| Crystal | Space group | System | Functional | Specific surface energy [J m-2] |
|---|---|---|---|---|
| Fe₅Ge | P3̄m1 | (011̄2)-oriented surface | r2SCAN+rVV10 | 2.4 |